DFT results

orthorhombic Sc6NiZn5 (Cmmm, #65); r²SCAN; resistivity times mean free path along worst axis: 20.7 ×10⁻¹⁶ Ω m²
monoclinic Au2Bi3 (C2/c, #15); r2SCAN+rVV10; resistivity times mean free path along worst axis: 20.2 ×10⁻¹⁶ Ω m²
orthorhombic Sc3CoGe2 (Pnma, #62); r²SCAN; resistivity times mean free path along worst axis: 96.3 ×10⁻¹⁶ Ω m²; spin polarisation of current: -6 %
tetragonal Sc5CoIr4 (P4/mmm, #123); r²SCAN; resistivity times mean free path along worst axis: 28.3 ×10⁻¹⁶ Ω m²; spin polarisation of current: 25 %